{"compound": "RaBe2P2", "space_group": "I4/mmm", "method": "DFT-PBEsol", "unit cell volume (10 atoms) [Å³]": 181.8, "volume per atom [Å³]": 18.18}
{"compound": "HfRhAgSn", "space_group": "F-43m", "method": "HISS", "cell volume [Å³]": 282.6, "number of formula units Z": 4}
{"compound": "C9H14O5", "space_group": "P2_1", "method": "r2SCAN+rVV10", "conventional cell volume [Å³]": 469.3, "number of atoms in the cell": 56, "volume per atom [Å³]": 8.380}
{"compound": "CdIn", "space_group": "P-6m2", "method": "DFT-PBE", "cell volume V (Z = 1) [Å³]": 51.34}
{"compound": "NaSnS2", "space_group": "R-3m", "method": "DFT-PBEsol", "unit-cell volume (hexagonal axes) [Å³]": 260.1, "number of formula units Z": 3, "volume per atom [Å³]": 21.67}
{"compound": "HfTiN", "space_group": "P3m1", "method": "DFT-HSE06", "unit-cell volume [Å³]": 41.81, "number of formula units Z": 1, "volume per atom [Å³]": 13.94}
{"compound": "orthorhombic lanthanum vanadite", "method": "r2SCAN+U", "cell volume V (20 atoms) [Å³]": 242.8}
{"compound": "CoCuSn8", "space_group": "C222", "method": "MACE-MPA-0 (machine-learned potential)", "cell volume V (20 atoms) [Å³]": 469.8, "volume per atom [Å³]": 23.49}
{"compound": "LaRu2CP", "space_group": "Cmcm", "method": "SevenNet-0 (machine-learned potential)", "volume of the unit cell [Å³]": 316.0, "number of atoms in the cell": 20, "volume per atom [Å³]": 15.80}
{"compound": "PtPd3Bi8", "space_group": "R-3", "method": "DFT-PBEsol", "conventional cell volume (hexagonal axes) [Å³]": 908.6, "number of formula units Z": 3}
{"compound": "platinum", "method": "HSEsol+SOC", "volume of the conventional unit cell (4 atoms) [Å³]": 59.24}
{"compound": "KYSSe", "space_group": "R3m", "method": "WC", "unit cell volume (hexagonal axes) [Å³]": 317.4, "number of formula units Z": 3}
{"compound": "Al3PAs2", "space_group": "I-4m2", "method": "PET-OMat-S+D3(BJ) (machine-learned potential)", "volume of the unit cell [Å³]": 262.6, "number of atoms in the cell": 12}
{"compound": "Sn2W2S3Se5", "space_group": "P3m1", "method": "r2SCAN+rVV10", "unit cell volume [Å³]": 268.8, "number of formula units Z": 1}
{"compound": "CdZn4O5", "space_group": "I4/mmm", "method": "DFT-HSE06", "unit cell volume [Å³]": 210.8, "number of atoms in the cell": 20}
{"compound": "RbY2TlSe4", "space_group": "P-6m2", "method": "DFT-r2SCAN", "cell volume V (8 atoms) [Å³]": 239.2}